Mn$_{3}$CoNi$_{4}$ (#123), +3% biaxial strain in the (001) plane
functional: DFT-PBEsol
(001) out-of-plane strain: -2.720 %

TiRuAl$_{5}$ (#123), -1% biaxial strain in the (001) plane
functional: DFT-r2SCAN
(001) out-of-plane strain: 0.734 %

CaPt$_{2}$GaPb (#129), -1.6% biaxial strain in the (001) plane
functional: DFT-r2SCAN
(001) out-of-plane strain: 2.135 %

Ti$_{4}$Cr (#87), +3% biaxial strain in the (001) plane
functional: DFT-PBEsol
(001) out-of-plane strain: -2.126 %

scheelite-type BaMoO4 (I41/a), +1.5% biaxial strain in the (001) plane
functional: DFT-r2SCAN
(001) out-of-plane strain: -1.523 %

Ge$_{3}$Si$_{2}$C (#119), -1% biaxial strain in the (001) plane
functional: DFT-r2SCAN
(001) out-of-plane strain: 0.694 %